We ran r²SCAN on Sr2Ru2GeN in Immm and found that its L* (CIELAB colour) is 75, its a* is 2, its b* is 5 and its C*_ab is 5.
When intermetallic Sc₄NiRh₂Pd in R3̄m, no. 166 is calculated with r²SCAN, the L* (CIELAB colour) is 69, the a* is 11, the b* is 12 and the C*_ab is 17.
When Pd3Cu in Pm-3m is calculated with r²SCAN, the L* (CIELAB colour) is 86, the a* is 0.00, the b* is 2 and the C*_ab is 2.
When Zr₄PS₅ in C2/m, no. 12 is calculated with r²SCAN, the L* (CIELAB colour) is 66, the a* is -3, the b* is 9 and the C*_ab is 10.
We ran r²SCAN on intermetallic Y₃Rh₂PdSn₃ in P6̄2m, no. 189 and found that its L* (CIELAB colour) is 76, its a* is 1, its b* is 6 and its C*_ab is 6.
We ran r²SCAN on CoNi4Zn in P4/mmm and found that its L* (CIELAB colour) is 84, its a* is 1, its b* is 1 and its C*_ab is 2.
When Mg₂Pd₅P (magnesium palladium phosphide) in Pbam, no. 55 is calculated with r²SCAN, the L* (CIELAB colour) is 81, the a* is -1, the b* is 2 and the C*_ab is 2.
We ran r²SCAN on Cu2AuGaSe4 in I-42m and found that its L* (CIELAB colour) is 37, its a* is -3, its b* is -25 and its C*_ab is 25.
We ran r²SCAN on Ti₃AlC₄ (titanium aluminum carbide) in Pm3̄m, no. 221 and found that its L* (CIELAB colour) is 74, its a* is 3, its b* is 0.00 and its C*_ab is 3.
We ran r²SCAN on Sc₆GeSe₂S₃ in C2/m, no. 12 and found that its L* (CIELAB colour) is 62, its a* is -2, its b* is -2 and its C*_ab is 3.
We ran r²SCAN on YMo₃B₇ (yttrium molybdenum boride) in Pnma, no. 62 and found that its L* (CIELAB colour) is 77, its a* is 1, its b* is 1 and its C*_ab is 2.
We ran r²SCAN on Ti₃IrS₆ (titanium iridium sulfide) in R3̄, no. 148 and found that its L* (CIELAB colour) is 66, its a* is 7, its b* is 5 and its C*_ab is 9.
When Mn₂AsTe₂ in R3̄m, no. 166 is calculated with r2SCAN+rVV10, the L* (CIELAB colour) is 77, the a* is 1, the b* is 10 and the C*_ab is 10.
We ran r²SCAN on NdRh4B4 in P42/nmc and found that its L* (CIELAB colour) is 77, its a* is 2, its b* is -2 and its C*_ab is 3.
When intermetallic ScAu₈Zn₂ in C2/m, no. 12 is calculated with r²SCAN, the L* (CIELAB colour) is 85, the a* is 1, the b* is 5 and the C*_ab is 5.
When intermetallic VNi₂Ir in I4̄m2, no. 119 is calculated with r²SCAN, the L* (CIELAB colour) is 86, the a* is -2, the b* is -4 and the C*_ab is 5.